MnZrSr2O6 [Fm-3m]
functional: HSE06
remark: not the ground state
total spin moment per formula unit: 3.0 μB

H2MnFeO4 [Pmc21]
functional: PBEsol
remark: another spin order may be lower
total spin moment per formula unit: 1.07 μB

Pb3La4 [I-43d]
functional: PBE
total spin moment per formula unit: 0.00 μB

Mn4CuSn2Sb2 [Pmm2]
functional: r²SCAN
total spin moment per formula unit: 14.36 μB

CuS2 [Pnnm]
functional: PBE
total spin moment per formula unit: 0.00 μB

MoVHf [Imma]
functional: r²SCAN
total spin moment per formula unit: 0.00 μB

GaC [P-1]
functional: r²SCAN+rVV10
total spin moment per formula unit: 0.00 μB

inverse spinel Ga2FeO4 [Imma]
functional: r²SCAN+U
total spin moment per formula unit: 0.00 μB

BeHgSe2 [I-42d]
functional: HSE06
total spin moment per formula unit: 0.00 μB

NiHfSiH [P-6m2]
functional: PBEsol
total spin moment per formula unit: 0.00 μB

TiTa3S6 [P6322]
functional: r²SCAN+rVV10
remark: the magnetic order is undecided
total spin moment per formula unit: 1.01 μB

MoBaOF4 [Pbcm]
functional: r²SCAN+U
total spin moment per formula unit: 2.00 μB

CdCa2As2 [Cmc21]
functional: HSE06
total spin moment per formula unit: 0.00 μB

Ba2(PO4)I [Pbcm]
functional: r²SCAN
total spin moment per formula unit: 0.00 μB

Sn2O3 [Pmn21]
functional: LDA
total spin moment per formula unit: 0.00 μB

RuZrPb2O6 [I4mm]
functional: TPSS
remark: another spin order may be lower
total spin moment per formula unit: 2.0 μB

BaRbP [P-421m]
functional: r²SCAN+rVV10
total spin moment per formula unit: 0.00 μB

VMoPd10 [C2/m]
functional: PBEsol
remark: another spin order may be lower
total spin moment per formula unit: 0.64 μB

Ga3InAs4 [P-43m]
functional: r²SCAN
total spin moment per formula unit: 0.00 μB

Rh2LaB2C [I4/mmm]
functional: r²SCAN
total spin moment per formula unit: 0.00 μB

NbIBr3 [P-1]
functional: r²SCAN+D4
total spin moment per formula unit: 0.00 μB

ErNi2P2 [I4/mmm]
functional: r²SCAN
remark: 4f moments left out
total spin moment per formula unit: 0.00 μB

Lu3O3N [Cmcm]
functional: r²SCAN+rVV10
total spin moment per formula unit: 0.00 μB

RhCo2Ir2Al5 [P4/mmm]
functional: HSE06
remark: another spin order may be lower
total spin moment per formula unit: 1.67 μB